First-principles data

formula; space group; functional; total magnetic moment without the Tb 4f contribution [μB per formula unit]; μ0M excluding Tb 4f moments [T]
rhombohedral Tb3CeRb4S8; R-3m, No. 166; r2SCAN+rVV10; 1; 0.026